Simulation summary

When monoclinic YAlSe3 (#6) is calculated with r2SCAN+rVV10, the unit cell volume is 277.4 Å³ and the number of formula units Z is 2.
When IrCo5Al6 (Cmmm) is calculated with SevenNet-l3i5 (machine-learned potential), the unit cell volume (Z = 2) is 288.4 Å³ and the volume per atom is 12.02 Å³.
We ran DFT-PBE on trigonal NiCu2Al3 (#164) and found that its unit cell volume (Z = 1) is 77.11 Å³.
We ran DFT (r2SCAN) on orthorhombic Lu2BeO4 (#62) and found that its unit cell volume (28 atoms) is 345.2 Å³ and its volume per atom is 12.33 Å³.
We ran DFT (r2SCAN) on Co3InN (Pm-3m) and found that its unit cell volume (Z = 1) is 55.80 Å³ and its volume per atom is 11.16 Å³.
We ran r2SCAN+rVV10 on monoclinic KBCN (#9) and found that its unit cell volume (Z = 8) is 570.2 Å³.
When hexagonal ordered Pt2Ge0.75Si0.25 (#187) is calculated with DFT (r2SCAN), the unit cell volume is 187.5 Å³ and the number of atoms in the cell is 12.
We ran r2SCAN+U on orthorhombic Tl2MnI4 (#65) and found that its unit cell volume is 645.5 Å³ and its number of formula units Z is 2.
We ran r2SCAN+SOC on Zr5Ir (Cmmm) and found that its unit cell volume (Z = 2) is 247.1 Å³.
When monoclinic KNaSb2O4 (#5) is calculated with DFT-PBEsol, the unit cell volume is 284.4 Å³ and the number of formula units Z is 2.
When monoclinic Ba3PdIn2 (#15) is calculated with DFT (r2SCAN), the unit cell volume (24 atoms) is 913.4 Å³.
When monoclinic AlBr3 (#14) is calculated with r2SCANh, the unit cell volume is 568.0 Å³ and the number of formula units Z is 4.
When orthorhombic In8P3Sb5 (#21) is calculated with SevenNet-l3i5 (machine-learned potential), the unit cell volume is 819.8 Å³ and the number of formula units Z is 2.
We ran DFT (r2SCAN) on tetragonal Li2BaSiS4 (#121) and found that its unit cell volume (16 atoms) is 352.2 Å³.
We ran DFT (r2SCAN) on ZrGa8C7 (R-3m) and found that its unit cell volume (hexagonal axes, 48 atoms) is 592.3 Å³.
When cubic HfRh2Zn (#225) is calculated with hybrid DFT (HSE06), the unit cell volume (Z = 4) is 241.9 Å³ and the volume per atom is 15.12 Å³.
We ran DFT (r2SCAN) on orthorhombic La2Ir2Ni (#71) and found that its unit cell volume is 210.1 Å³ and its number of atoms in the cell is 10.
When tetragonal Rb4SeS (#123) is calculated with DFT-PBE, the unit cell volume is 253.5 Å³ and the number of formula units Z is 1.
We ran DFT (r2SCAN) on trigonal GdAl4C4 (#164) and found that its unit cell volume (Z = 1) is 113.0 Å³ and its volume per atom is 12.55 Å³.
When Ba(BF4)2 (I4/m) is calculated with r2SCAN+rVV10, the unit cell volume is 383.2 Å³ and the number of formula units Z is 2.
We ran Stillinger-Weber (force field) on rhombohedral ordered Cd0.25Hg0.75S0.75Se0.25 (#160) and found that its unit cell volume (hexagonal axes, 24 atoms) is 618.3 Å³ and its volume per atom is 25.76 Å³.
We ran HSEsol on RbHgAs (P63/mmc) and found that its unit cell volume is 188.9 Å³ and its number of formula units Z is 2.
When rhombohedral GaBSb2 (#160) is calculated with PET-OMAD-S (machine-learned potential), the unit cell volume (hexagonal axes, 12 atoms) is 273.0 Å³.
We ran MS2 on tetragonal AgPS2 (#99) and found that its unit cell volume (Z = 1) is 74.75 Å³ and its volume per atom is 18.69 Å³.
When tetragonal CaSi2 (#139) is calculated with WC, the unit cell volume is 134.6 Å³ and the number of atoms in the cell is 6.
We ran DFT (r2SCAN) on monoclinic La2Zr2O7 (#12) and found that its unit cell volume (Z = 2) is 401.1 Å³.
When tetragonal CSi3 (#115) is calculated with PET-OMAD-S (machine-learned potential), the unit cell volume (Z = 1) is 58.38 Å³.
We ran DFT (r2SCAN) on NiSi3 (R-3m) and found that its unit cell volume (hexagonal axes) is 341.5 Å³, its number of formula units Z is 6 and its volume per atom is 14.23 Å³.
When orthorhombic GeSb2S2Te2 (#25) is calculated with DFT (r2SCAN), the unit cell volume (Z = 2) is 413.1 Å³.
When hexagonal YGa2 (#191) is calculated with PET-OMat (a learned potential that was trained on PBE), at its own relaxed structure and not DFT's, the unit cell volume is 63.42 Å³, the number of atoms in the cell is 3 and the volume per atom is 21.14 Å³.
When monoclinic Zr2TiS5Se (#8) is calculated with rVV10, the unit cell volume is 404.7 Å³ and the number of formula units Z is 2.
When rock-salt MgO is calculated with rigid-ion Morse (force field), the unit cell volume is 76.24 Å³ and the number of formula units Z is 4.